First-principles data

- hexagonal Y-Sc-Cu compound Y2ScCu6 in P6/mmm, no. 191: r²SCAN interband ε2 (0.5 eV) 75, interband ε2 (0.75 eV) 61, interband ε2 (1 eV) 39, interband ε2 (1.25 eV) 26, interband ε2 (1.5 eV) 18, interband ε2 (2 eV) 7.3
- SnBi3 in Pmm2: r2SCAN+rVV10 interband ε2 (3 eV) 5.8, interband ε2 (5 eV) 2.5
- monoclinic Ta-Ni-Pt compound Ta2Ni3Pt2 in C2/m, no. 12: r²SCAN interband ε2 (3 eV) 25, interband ε2 (5 eV) 12
- tetragonal Nb-Cu compound Nb5Cu in P4/mmm, no. 123: r²SCAN interband ε2 (3 eV) 17, interband ε2 (5 eV) 15
- Mg3Pd2Ga4 in C2/m: r²SCAN interband ε2 (3 eV) 13, interband ε2 (5 eV) 5.3
- tetragonal nickel silicide (Ni3Si) in I4/mmm, no. 139: r²SCAN interband ε2 (3 eV) 7.8, interband ε2 (5 eV) 7.2
- rhombohedral titanium niobium sulfide (Ti3NbS8) in R-3m, no. 166: r2SCAN+rVV10 interband ε2 (0.5 eV) 2.6, interband ε2 (0.75 eV) 6.1, interband ε2 (1 eV) 7.2, interband ε2 (1.25 eV) 7.5, interband ε2 (1.5 eV) 9.3, interband ε2 (2 eV) 13
- monoclinic gold bismuth antimonide (AuBiSb2) in C2/m, no. 12: r2SCAN+rVV10 interband ε2 (3 eV) 7.2, interband ε2 (5 eV) 3.9